AlPd3La4 in Pmm2 by DFT-r2SCAN → average atomic basin volume of lanthanum from Bader analysis 24.9 Å^3, average atomic basin volume of palladium from Bader analysis 28.9 Å^3, average atomic basin volume of aluminum from Bader analysis 26.3 Å^3
C13H17BrO3 in P21 by r2SCAN+rVV10 → average atomic basin volume of carbon from Bader analysis 9.7 Å^3, average atomic basin volume of hydrogen from Bader analysis 5.7 Å^3, average atomic basin volume of oxygen from Bader analysis 15.7 Å^3, average atomic basin volume of bromine from Bader analysis 37.3 Å^3
TaCr3Ag2S8 in P1 by DFT-r2SCAN → average atomic basin volume of silver from Bader analysis 25.5 Å^3, average atomic basin volume of chromium from Bader analysis 9.5 Å^3, average atomic basin volume of tantalum from Bader analysis 11.8 Å^3, average atomic basin volume of sulfur from Bader analysis 25.0 Å^3
Ba(OH)2·3H2O in Pnma by r2SCAN+rVV10 → average atomic basin volume of barium from Bader analysis 24.2 Å^3, average atomic basin volume of oxygen from Bader analysis 17.1 Å^3, average atomic basin volume of hydrogen from Bader analysis 1.7 Å^3